Computed values

WC run on BaZrSe3 [#221] finished: unit-cell volume (5 atoms) = 140.5 Å³, volume per atom = 28.10 Å³
DFT-PBEsol run on MnTe [#194] (remark: not the ground state) finished: unit-cell volume (4 atoms) = 83.00 Å³
DFT-HSE06 run on Cs2AgCoI2Cl4 [#12] finished: unit-cell volume (Z = 2) = 699.4 Å³, volume per atom = 34.97 Å³
DFT-r2SCAN run on KBe2BO3F2 [#167] finished: unit-cell volume (hexagonal axes) = 626.0 Å³, number of atoms in the cell = 54, volume per atom = 11.59 Å³